With harmonic phonons (r2SCAN+U, with PBEsol+U's Born charges), we obtain for Li2CuCoO4 [P2/m, monoclinic] a softest zone-centre optic mode frequency (r²SCAN+U, negative when imaginary) of 221 cm⁻¹, a highest zone-centre mode frequency from r²SCAN+U, neglecting LO–TO splitting of 587 cm⁻¹, a lowest vibrational frequency among modes that double the unit cell (r2SCAN with Hubbard U, negative for an unstable mode) of 84 cm⁻¹, a largest imaginary phonon frequency (r2SCAN+U, reported as negative, 0 if none) of 0 cm⁻¹, a highest lattice vibrational frequency from r2SCAN with a Hubbard U correction of 636 cm⁻¹ and a centroid of the r2SCAN+U phonon DOS of 396 cm⁻¹.
With harmonic phonons (r2SCAN+U, with PBEsol+U's Born charges), we obtain for Li4MnOF4 [I4/mmm] a softest zone-centre optic mode frequency (r²SCAN+U, negative when imaginary) of 106 cm⁻¹, a highest zone-centre mode frequency from r²SCAN+U, neglecting LO–TO splitting of 603 cm⁻¹, a lowest vibrational frequency among modes that double the unit cell (r2SCAN with Hubbard U, negative for an unstable mode) of 59 cm⁻¹, a largest imaginary phonon frequency (r2SCAN+U, reported as negative, 0 if none) of 0 cm⁻¹, a highest lattice vibrational frequency from r2SCAN with a Hubbard U correction of 678 cm⁻¹ and a centroid of the r2SCAN+U phonon DOS of 295 cm⁻¹.
With harmonic phonons (r2SCAN+U, with PBEsol+U's Born charges), we obtain for LiNi2MnO4 [Cmmm] a softest zone-centre optic mode frequency (r²SCAN+U, negative when imaginary) of 160 cm⁻¹, a highest zone-centre mode frequency from r²SCAN+U, neglecting LO–TO splitting of 580 cm⁻¹, a lowest vibrational frequency among modes that double the unit cell (r2SCAN with Hubbard U, negative for an unstable mode) of 100 cm⁻¹, a largest imaginary phonon frequency (r2SCAN+U, reported as negative, 0 if none) of 0 cm⁻¹, a highest lattice vibrational frequency from r2SCAN with a Hubbard U correction of 638 cm⁻¹ and a centroid of the r2SCAN+U phonon DOS of 341 cm⁻¹.